Computed values

## Pd8B2Sb [C2/m]
DFT (r2SCAN) results
E_above_hull: 91 meV/atom
E_coh: 4.58 eV atom⁻¹
electronic density of states at the Fermi level N(E_F): 0.36 per eV per atom
Sommerfeld constant without mass enhancement: 9.2 mJ/(mol K²)
ρ: 10.73 g cm⁻³
E_form (SOC): -0.234 eV atom⁻¹

## AlScN2 [Cmmm, orthorhombic]
PET-OMAD-S (machine-learned potential) results
lowest optical phonon frequency at Γ (imaginary shown as negative): 129.6 cm-1
orientation-averaged linear thermal expansion coefficient α_L(300 K): 10.14 ppm/°C
mode-averaged Grüneisen parameter at room temperature: 2.147
molar heat capacity at constant pressure and 300 K: 75.12 J/(mol K)
entropy S at T = 298.15 K: 61.04 J/(mol K)